DFT results

* Mo2Bi3YO12 (C2/c): r2SCAN meta-GGA 4d orbital population per Mo atom (occupied states) 3.4, occupied Mo 4d band center relative to the valence band maximum -4.25 eV, 2p orbital population per O atom (occupied states) 4.9, occupied O 2p band center relative to the valence band maximum -2.44 eV
* Ni2PaAcSi2 (P-3m1): r2SCAN meta-GGA Drude plasma energy ħΩ_p 1.71 eV, rms band velocity at the Fermi level 2.86 ×10⁵ m/s, ρλ 51.7 ×10⁻¹⁶ Ω m², ωp,min 1.70 eV, largest principal plasma frequency 1.72 eV, resistivity scaling figure of merit ρλ for the best axis 50.3 ×10⁻¹⁶ Ω m²
* PtRuFeTa (Pmmm): r2SCAN meta-GGA d ln μ/d ln V of the magnetic moment μ 1.17, bulk modulus 248 GPa
* I4/mcm FeSn2(100) on P63mc GaN(10-10): r2SCAN+rVV10 (remark: this method failed a lab check: work of separation) ideal work of separation 2.03 J/m²